Simulation summary

Q: What does r²SCAN give for alpha-Ta5Si3 in I4/mcm (at 300 K) (remark: metallic, and in good metals electrons carry most of the heat; the lattice part leaves out scattering by electrons, so may be too high)?
A: The electronic thermal conductivity by Wiedemann Franz at 300 K is 9.9 W/(m K), the lattice thermal conductivity is 12 W/(m K), the isotopically pure lattice thermal conductivity is 12 W/(m K), the lattice thermal conductivity in 100 nm grains is 6.4 W/(m K), the lattice thermal diffusivity is 5.1 mm²/s, the isochoric heat capacity is 2.36 MJ/(m³ K) and the heat capacity weighted anharmonic linewidth percent of frequency is 0.70.
Measurements on it find a thermal conductivity of 9.96 W/(m K) (293 K).